Calculated properties

r²SCAN+SOC predicts that K2SnH6 [Fm-3m] has a calculated smallest direct gap of 2.087 eV.
DFT (r2SCAN) gives HfFe6Ge6 [P6/mmm] a density of states at the Fermi level with spin-orbit coupling of 0.23 per eV per atom.
r²SCAN with HSE06 band edges predicts that phosphorus incorporated on the silicon sublattice in sillimanite (Al2SiO5) has a number of unpaired electrons in the +1 charge state of 0.00, a number of unpaired electrons in the 0 charge state of 1 and a number of unpaired electrons in the -1 charge state of 0.00.
r²SCAN shifted to the HSE06 gap predicts that α-mercury(II) chromate has a photon energy hν at the 1 per micron onset of direct absorption of 3.07 eV, a calculated absorption threshold measured from the band-gap energy of 0.07 eV, a photon energy hν at the 10 per micron onset of direct absorption of 3.57 eV, an α_direct at λ = 589 nm of 0.00 per μm and a photovoltaic efficiency limit of a 0.5 μm film from direct optical transitions of 3.7 %.
DFT (PBEsol) gives a neutral gallium antisite on the antimony site (next to 2 Al and 2 Ga) in ordered Ga0.75Al0.25Sb [C2221] (32-atom cell, from the pure elements) an E_f of 1.47 eV.
hybrid DFT (HSE06) gives Ca2CoWO6 [R3] a max. abs. magnetic moment per Co atom (within atomic spheres) of 2.61 μB.
HSE06 + spin-orbit coupling gives As2TeSe2 [R-3m] a Seebeck coefficient Sa of the undoped material at 300 K of -566 μV K⁻¹, a Seebeck coefficient Sa of the undoped material at 600 K of -294 μV K⁻¹, a Seebeck coefficient Sa of the undoped material at 900 K of -200 μV K⁻¹, a thermoelectric power of the undoped crystal parallel to the c axis at 300 K of -83 μV K⁻¹, a thermoelectric power of the undoped crystal parallel to the c axis at 600 K of -54 μV K⁻¹ and a thermoelectric power of the undoped crystal parallel to the c axis at 900 K of -44 μV K⁻¹.
DFT (r2SCAN) predicts that V4ZnC2Sb [P-6m2] has an average Bader charge of V of 1.23 e, an average Bader charge of Zn of -0.57 e, an average Bader charge of C of -1.85 e and an average Bader charge of Sb of -0.67 e.
r²SCAN with HSE06 band edges predicts that the Sb/InAs (110) interface (remark: this method failed a lab check: a barrier's change between two contacts on one III–V crystal; this method failed a lab check: a barrier's change between two nitrides or other such compounds on Si or Ge) has a Schottky barrier height for electrons of -0.54 eV and a Schottky barrier height for holes of 0.79 eV.
DFT (r2SCAN) gives Li2InAlF6 [Imm2] an effective mass of electrons of 1.10 m0.
DFT (PBEsol) gives Nb6RuSn [Pm-3] a min. optical phonon freq. at Γ (imag. as negative) of 120.9 cm^-1, an electron-phonon coupling constant λ of 0.682 and an electronic mean free path at T = 300 K of 2.519 nm.
r²SCAN+U predicts that Ag3Ni2PtO6 [C2/m] has a resistivity × MFP, worst axis of 35.6 ×10⁻¹⁶ Ω m² and a spin polarisation of the current of 100 %.